Calculated properties

1. LuSeF (Pnma): DFT (r2SCAN) magnetic moment 0.00 μB/atom
2. HfTaSe₄ (C2/m), free-standing 2D crystal, 2 ML: PBE+D3(BJ) cleavage energy 0.55 J/m2